Simulation summary

formula & space group & method & result \\
\hline
LaGa2Al2 & I4/mmm & DFT (r2SCAN) & constant-volume heat capacity at 50 K 36.5 J/(mol K); constant-volume heat capacity at 100 K 78.0 J/(mol K); constant-volume heat capacity at 200 K 108.5 J/(mol K); constant-volume heat capacity at 298 K 117.0 J/(mol K); constant-volume heat capacity at 600 K 122.5 J/(mol K); constant-volume heat capacity at 1000 K 124.0 J/(mol K) \\
YSc5Sb6 & C2/m & r2SCAN+rVV10 & energy above hull (E$_{hull}$) 9 meV/atom; cohesive energy (E$_{coh}$) 4.68 eV per atom; DOS(E$_{F}$) 0.14 per eV per atom; band value of the electronic specific heat coefficient 4.0 mJ/(mol K²); ρ$_{calc}$ 5.58 g/cm3; heat of formation with spin-orbit effects included -1.168 eV per atom \\